CsCl-type FeRh
functional: DFT (r2SCAN)
remark: metallic, and in good metals electrons carry most of the heat
electronic thermal conductivity at 300 K from the Wiedemann–Franz law (PBEsol): 220 W m⁻¹ K⁻¹
K/G: 2.50
compressional wave velocity: 5.80 km/s
shear wave velocity: 2.96 km/s
average acoustic velocity: 3.32 km/s
Debye temperature: 416 K
κ_min: 1.2 W m⁻¹ K⁻¹

CrPt5P in P4/mmm, spins parallel
functional: DFT-LDA
computed band-gap energy: 0.0 eV

Nb2WSe2S4 in Cm
functional: optB86b-vdW
ρ: 6.16 g cm⁻³
ΔE vs. competing phases: 35 meV per atom
D(EF): 0.64 per eV per atom

ScMnSn in P-62m
functional: DFT (r2SCAN)
number of electrons in occupied 3d states per Sc atom: 1.9
occupied Sc 3d band center relative to the Fermi level: -1.83 eV
number of electrons in occupied 3d states per Mn atom: 5.6
occupied Mn 3d band center relative to the Fermi level: -3.24 eV
number of electrons in occupied 5s states per Sn atom: 1.4
occupied Sn 5s band center relative to the Fermi level: -8.25 eV

Hf9CdSn2 in P4/mmm
functional: DFT (PBEsol)
shear modulus μ: 56 GPa
Young's modulus (Y): 146 GPa

FrRh5S8 in C2/m
functional: DFT (r2SCAN)
V/N: 19 Å³/atom

Ba2SrPt4Sb3 in P-4m2
functional: r²SCAN+rVV10
Fermi-level density of states: 0.42 per eV per atom

tephroite (Mn2SiO4)
functional: r²SCAN+U, Reuss's bound at 300 K
compression modulus: 121 GPa
observed: bulk modulus 128 GPa (300 K, isothermal, isotropic average)

HfZr3V4Sn4 in Amm2
functional: SevenNet-0 (machine-learned potential)
remark: doubtful: it relaxed to a cell whose proportions differ from the given one's by over 8%
V/N: 20 Å³/atom

Cu2ZnSnS4 in P-42c, absolute temperature 300 K
functional: DFT (r2SCAN)
cubic force at classical thermal amplitudes (% of harmonic): 22
percentage of the inverse lifetime of heat-carrying phonons due to four-phonon collisions: 16

Y3CuSnS7 in P63, holes
functional: HSE06+SOC
peak τ-scaled power factor σS²/τ at 300 K: 6.6 ×10¹⁰ W/(m K² s)
peak τ-scaled power factor σS²/τ at 600 K: 11 ×10¹⁰ W/(m K² s)
peak τ-scaled power factor σS²/τ at 900 K: 12 ×10¹⁰ W/(m K² s)

FeCo2Ga in Fm-3m, Pt substituting for Ga, 1 in 8
functional: DFT (r2SCAN)
ΔE_sub: 0.8 eV

SrTe2O6 in P312
functional: DFT (r2SCAN)
remark: has imaginary modes
ε∞: 4.09
refraction index: 2.02
birefringence δ: 0.407
sub-bandgap reflectance: 0.114
high-frequency polarizability α∞: 16.8 Å³ per formula unit
maximum polar LO phonon wavenumber: 691 1/cm

Ag12Au3In in P4/mmm
functional: DFT (r2SCAN)
volume-normalized absorption cross section of a small nanosphere in water (400–700 nm): 39 μm²/μm³
volume-normalized absorption cross section of a small nanosphere in water (700–1350 nm): 0.98 μm²/μm³

Na2MnSnSe4 in I-4
functional: r²SCAN+rVV10
DOS effective mass md* of the conduction band: 0.51 m_e
effective density of states in the conduction band at 300 K: 9e+18 per cm³
spacing of the two lowest conduction bands in the spin channel of the CBM: 0.14 eV
effective mass of a hole (m*h): 4.6 m_e
mh* (DOS): 6.8 m_e
VB effective density of states at 300 K: 4.5e+20 per cm³

Mo3O7F2 in Amm2
functional: DFT (r2SCAN)
compression modulus: 187 GPa

bixbyite In2O3 in Ia-3, using the r²SCAN-relaxed structure
functional: r²SCAN with spin-orbit coupling, by independent particles and with the shift to HSE06's gap, where absorption reaches 1 per μm
computed optical bandgap (Eg^opt): 3.31 eV
observed: band gap 2.8 eV (cubic, direct)

largely disordered TiTl–a-HfO2 interface, interfacial oxygen 4.5 nm⁻²
functional: DFT (r2SCAN)
remark: a learned potential made the glass; this method failed its lab check
metal gate effective work function: 3.748 eV

La4In3Sn in I4/mmm
functional: DFT (r2SCAN)
mean Bader effective charge QB of La: 1.20 e
mean Bader effective charge QB of In: -1.13 e
mean Bader effective charge QB of Sn: -1.44 e

Sc2HfCo in Cmcm
functional: DFT (r2SCAN)
heat of formation: -0.1 eV/atom

AgPdPtF6 in P42nm
functional: DFT (r2SCAN)
site-averaged Pd spin moment (incl. induced contributions): 1 μ_B

Cd2P6O17 in P21/c, C on O's site, site 2a at 0 0 0
functional: DD-RSH-CAM
remark: By its imaginary polar vibration the perfect crystal would distort at 0 K, and these numbers are for the undistorted form
ε(−/2−) − Ev: 7.34 eV
Ec − ε(−/2−): 2.22 eV

MgZnSi in F-43m
functional: AM05
density of electronic states g(E) within roughly 0.4 eV on either side of the Fermi level: 0.118 states/eV per atom
highest phonon frequency at q = 0 for the cell used in the calculation: 329.5 1/cm

Li3FeO4 in P2/c
functional: r²SCAN+U
DOS effective mass md* of the conduction band: 10 m_e
effective density of states in the conduction band at 300 K: 8e+20 per cm³
spacing of the two lowest conduction bands in the spin channel of the CBM: 0.06 eV
effective mass of a hole (m*h): 2.6 m_e
mh* (DOS): 3.9 m_e
VB effective density of states at 300 K: 2e+20 per cm³